Computed values

formula	space group	functional	result
Zn2Hg2SeTe3	Cm	PET-OMAD-S (machine-learned potential)	cell volume (16 atoms) 475.8 Å³
CeRh3B	Pm-3m	GGA-PBE	cell volume (Z = 1) 75.75 Å³
La3ScGe3	P-6m2	DFT-LDA	cell volume (Z = 1) 188.0 Å³; volume per atom 26.86 Å³
La2PdGa2	C2/m	r²SCAN	cell volume (Z = 4) 470.6 Å³; volume per atom 23.53 Å³
IrOsSbTeSeS	Pc	r²SCAN	cell volume 232.4 Å³; number of atoms in the cell 12
MgHfIrGa	F-43m	r²SCAN	cell volume 258.6 Å³; number of formula units Z 4; volume per atom 16.17 Å³
Sc2TiZnN	P4/mmm	HISS	cell volume (5 atoms) 77.78 Å³
A-type Gd2O3	-	HSE	cell volume 71.05 Å³; number of formula units Z 1
TaCu3Al2	P4/mmm	r²SCAN	cell volume 80.57 Å³; number of formula units Z 1
WHfS4	Pmma	PBE+D3(BJ)	cell volume (Z = 2) 230.2 Å³
Cs2SiCl4Br2	I4/mmm	MS-PBEl	cell volume 652.9 Å³; number of formula units Z 2
CuInTe2	I-42d	PET-OMAD-S (machine-learned potential)	cell volume (16 atoms) 475.9 Å³
Ba3NiO4	R-3c	rigid-ion Morse (force field)	cell volume (hexagonal axes, 48 atoms) 909.2 Å³
BaIn2TeSe3	C2	GGA-PBEsol	cell volume 445.7 Å³; number of atoms in the cell 14
Cu3NbSe4	I-42m	PET-OMAD-S (machine-learned potential)	cell volume (16 atoms) 338.1 Å³
NaBSiS4	I-4	GGA-PBEsol	cell volume (Z = 2) 278.5 Å³
Sm2HfS5	Pnma	r²SCAN	cell volume (Z = 4) 669.4 Å³; volume per atom 20.92 Å³
InGa5As6	R3	PET-MAD-S 1.6 (machine-learned potential)	cell volume (hexagonal axes, Z = 3) 854.6 Å³
CaNiO2	P4/mmm	HSE	cell volume 45.79 Å³; number of formula units Z 1; volume per atom 11.45 Å³
Bi2Mg2Te5	P-3m1	r2SCAN+rVV10	cell volume 280.2 Å³; number of formula units Z 1
Na2Mg6(CO3)7	P321	HSE	cell volume (Z = 1) 347.4 Å³; volume per atom 9.650 Å³
ZnCN2	P63/mmc	PET-OMat-S (machine-learned potential)	cell volume 88.25 Å³; number of atoms in the cell 8; volume per atom 11.03 Å³
4H-SiC	P63mc	DFT-LDA	cell volume (8 atoms) 80.93 Å³; volume per atom 10.12 Å³
Cu2GaAlO4	P-3m1	DFT-LDA	cell volume 81.40 Å³; number of formula units Z 1
TcMn3Sb2	P-4m2	r²SCAN	cell volume (Z = 1) 108.5 Å³
La4Au2Zn3Ag3	Fmm2	GGA-PBEsol	cell volume (48 atoms) 1086 Å³
KGa(SeO3)2	Pnma	r²SCAN	cell volume 587.6 Å³; number of formula units Z 4
KNa2N9	C2/m	AM05	cell volume 408.6 Å³; number of formula units Z 2
Ba4Ru2SO7	C2/m	PET-MAD-S 1.6 (machine-learned potential)	cell volume (28 atoms) 459.9 Å³
B4N3As	Pmm2	SCAN	cell volume 60.75 Å³; number of atoms in the cell 8
HfNb5C4	C2/m	r²SCAN	cell volume (20 atoms) 267.2 Å³
La3LuO6	P3m1	GGA-PBE	cell volume (10 atoms) 156.4 Å³; volume per atom 15.64 Å³